Compound & Space group & System & Functional & Remark & Result \\
\hline
Na5SrCl7 & Cmcm & - & DFT-r2SCAN & - & ⟨V_Bader⟩(Na) 9.1 Å^3; ⟨V_Bader⟩(Sr) 18.9 Å^3; ⟨V_Bader⟩(Cl) 34.4 Å^3 \\
Sc2Mg3 & P4/mmm & - & DFT-r2SCAN & - & ρλ along the worst axis 67.0 ×10⁻¹⁶ Ω m² \\
LaYbSn & I4/mmm, no. 139 & - & DFT-r2SCAN & - & lanthanum 5d density of states at the Fermi energy per eV per lanthanum atom 0.49; lanthanum 4f density of states at the Fermi energy per eV per lanthanum atom 0.031; ytterbium 5d density of states at the Fermi energy per eV per ytterbium atom 0.090; ytterbium 4f density of states at the Fermi energy per eV per ytterbium atom 0.34; tin 5s density of states at the Fermi energy per eV per tin atom 0.002; tin 5p density of states at the Fermi energy per eV per tin atom 0.13 \\
SnGe4O9 & C2 & - & DFT-HSE06 & - & high-frequency dielectric constant ε∞ 3.57; optical refractive index 1.89; double refraction 0.071; below-gap reflectance 0.095; optical polarizability 19.7 Å³ per formula unit \\
LiZn2InTe4 & I-42m, no. 121 & - & strained cells' levels (r2SCAN, without spin-orbit coupling) & - & deformation potential constant for holes 1.4 eV \\
lutetium gallium garnet & Ia-3d, no. 230 & nitrogen on the oxygen site & r2SCAN with HSE06 band edges & - & E_ZPL (electron capture, initial charge 0) 2.78 eV; relaxation energy for electron capture in charge state 0 1.19 eV; average phonon energy ⟨ħω⟩ for electron trapping at a defect of charge 0 52 meV; lower bound on the HR factor for electron capture at charge 0 22.9; classical electron capture barrier for charge state 0 0.53 eV; peak emission energy Eem for electron capture at charge 0 (if radiative) 1.59 eV \\
Ag2BeSiSe4 & I-4, no. 82 & - & DFT-r2SCAN & signs depend on the cell's orientation & d14 (SHG) 22.2 pm/V; d31 (SHG) 10.3 pm/V \\
Ga4NP2Sb & Pmm2, no. 25 & - & DFT-HSE06 & doubtful: it includes the strain energy of another functional's geometry & ΔEf -0.18 eV/atom \\
NbN/β-Ga2O3(100) stack & - & - & r2SCAN with HSE06 band edges & this method failed its lab check & Schottky barrier Φn -0.08 eV; Schottky barrier Φp 4.27 eV \\
SrZnAs2 & I4/mmm, no. 139 & - & DFT-r2SCAN & - & ε2 at 0.5 eV excluding the intraband (Drude) term 6.1; ε2 at 0.75 eV excluding the intraband (Drude) term 13; ε2 at 1 eV excluding the intraband (Drude) term 4.6; ε2 at 1.25 eV excluding the intraband (Drude) term 2.5; ε2 at 1.5 eV excluding the intraband (Drude) term 2.0; ε2 at 2 eV excluding the intraband (Drude) term 1.6 \\
Zn2HfO4 & Pmn21 & - & DFT-r2SCAN & - & theoretical Eg (direct) 1.23 eV \\
NaAg2TlSe2 & P-3m1 & - & DFT-PBEsol & - & ΔEf -0.38 eV/atom \\
ZrCu2Zn9 & P6/mmm & - & DFT-r2SCAN & - & ε2 at 3 eV excluding the intraband (Drude) term 20; ε2 at 5 eV excluding the intraband (Drude) term 5.4 \\
RuIn4 & Im-3m & - & DFT-r2SCAN & - & bare plasma frequency ωpl 4.58 eV; root-mean-square Fermi velocity 5.85 ×10⁵ m/s; bulk resistivity × electron mean free path 14.2 ×10⁻¹⁶ Ω m² \\
(10-10) chromium gallium carbide surface & P63/mmc, no. 194 & top layer Ga (out of Cr2Ga), then 2 Cr (out of Cr2Ga) and 2 C & DFT-r2SCAN & - & surface formation energy 1.87 J/m2 \\
Hf3TaMn4 & P4/mmm & (110) surface, 10.9 Å film & DFT (LDA) & doubtful: it includes the strain energy of another functional's geometry & surface formation energy 2.93 J/m2 \\
C13H13AgN2O2S & P-1, no. 2 & - & r2SCAN+rVV10 & - & C24 6.4 GPa; C25 -1.4 GPa; C26 2.5 GPa; C34 7.3 GPa; C35 -2.7 GPa; C36 -1.3 GPa \\
AgTcO4(001) covered by Rh(100) & - & - & r2SCAN+rVV10 with HSE06 band edges & this method failed a lab check: a barrier's change between two metals on one substrate & Schottky barrier Φn 0.22 eV; Schottky barrier Φp 2.29 eV \\
KTaN2 & I-42d, no. 122 & - & DFT-r2SCAN & - & E_above_hull 7 meV atom⁻¹; cohesive energy (E_coh) 5.71 eV/atom; volumetric mass density 5.61 g cm⁻³; formation enthalpy with spin-orbit coupling -1.110 eV/atom \\
LBO (LiB3O5) & Pna21 & - & DFT-r2SCAN & - & largest component of the Pockels tensor 0.51 pm/V; max. electro-optic FOM (n³r) 2.15 pm/V; highest n³r normalized by the relative permittivity in the field direction 0.41 pm/V \\
Bi2TeO6(010) grown on Ar(100) & - & - & r2SCAN+rVV10 & - & work of separation W_sep 0.157 J/m2; minimum interfacial distance 3.35 Å; interface dipole 0.337 eV \\
Co2Ni9Pd & P4/mmm & - & r2SCAN with spin–orbit coupling & - & orbital moment of Co for c-axis magnetisation 0.080 μB; local orbital moment on Co for spin quantisation along the a axis 0.082 μB \\
Bi3NiMn2O9 & C2/c, no. 15 & - & r2SCAN+U & - & theoretical energy gap 0.00 eV \\
Cu2ZnSnS4 & I-4 & - & DFT-r2SCAN & - & electron polaron coupling constant α 0.155; stabilisation energy of the electron polaron 5.7 meV; electron polaron effective mass 0.12 m₀; Fröhlich coupling constant α for holes 0.356; E_bind of the hole polaron 13 meV; mean energy of the longitudinal polar phonons 37 meV \\
In2SnPb & I-4m2, no. 119 & -2% [010] uniaxial strain & PET-OMAD-S (machine-learned potential) & doubtful: it relaxed to a cell whose proportions differ from the given one's by over 8% & volume 27.0 A^3/atom \\
MnVCl6 & P1 & - & r2SCAN+U+rVV10 & - & Bader partial charge averaged over Mn sites 1.59 e; Bader partial charge averaged over V sites 1.78 e; Bader partial charge averaged over Cl sites -0.56 e \\
Ni3Al/Si(111) stack & - & - & r2SCAN with HSE06 band edges & this method failed its lab check & Schottky barrier Φn 0.57 eV; Schottky barrier Φp 0.55 eV \\
LiIn(IO3)4 & P-1, no. 2 & - & r2SCAN+rVV10 & - & electric field gradient Vzz at Li 0.076 ×10²¹ V/m²; Li quadrupolar asymmetry parameter ηQ 0.26; Li quadrupolar coupling constant CQ (absolute value) 0.073 MHz; position of the highest-frequency peak in the lithium NQR spectrum 0.037 MHz; electric field gradient Vzz at In -5.26 ×10²¹ V/m²; In quadrupolar asymmetry parameter ηQ 0.87 \\
Zr6RuIn2 & P-62m & - & SCAN & - & density of states within about 0.2 eV of the Fermi energy 1.125 states/eV per atom \\
(101) HfRh4Zn3 surface & P4/mmm, no. 123 & top layer half a layer of Rh, then HfZn and, on the other side, top layer half a layer of Rh, then 2 Zn & DFT-r2SCAN & - & mean surface energy γ 2.35 J/m2; mean direction-averaged surface stress (tensile positive) 1.8 N/m \\
Hf2Zr3P2Te4 & R-3m, no. 166 & - & r2SCAN+rVV10 & - & bulk modulus K 62 GPa \\
MgIn4Sn & C2/c, no. 15 & - & DFT-r2SCAN & - & spectral extent of optical hyperbolicity 0.00 eV; mean imaginary part of the interband dielectric function from 800 to 2500 nm 92 \\